Within HSE03, InRh in P213, cubic is found to have a unit-cell volume of 135.9 Å³ and a number of formula units Z of 4. Within r2SCAN+rVV10, CsInTe2 in C2/c is found to have a volume of the unit cell (Z = 16) of 2746 Å³. Within PBEsol, Al3InAs4 in I-42m, tetragonal (remark: doubtful: two programs disagree under PBEsol) is found to have a unit-cell volume of 384.2 Å³ and a number of formula units Z of 2. GeTi3O8 in C2/m, monoclinic was studied in r²SCAN, where its volume of the conventional unit cell equals 243.3 Å³, its number of atoms in the cell equals 24 and its volume per atom equals 10.14 Å³. ScBO3 in Cmcm was studied in r²SCAN, where its volume of the unit cell (60 atoms) equals 569.4 Å³. Ti5ScC6 in C2/m, monoclinic was studied in r²SCAN, where its conventional cell volume (Z = 2) equals 252.0 Å³. CaCu5-type YCu5 in P6/mmm was studied in PET-OMAD-S (machine-learned potential), where its unit cell volume equals 85.72 Å³ and its number of atoms in the cell equals 6. Within r2SCAN+rVV10, HgK2Se2 in Pbam, orthorhombic is found to have a unit cell volume of 317.5 Å³ and a number of formula units Z of 2.